DFT results

At the SOGGA level, FePtPd6Ni8 (Cmmm) (remark: doubtful: it includes the strain energy of another functional's geometry) shows a mixing energy relative to PtPd$_3$Ni$_4$ and FePd$_3$Ni$_4$ in the I4/mmm structure of 2.711 meV atom⁻¹.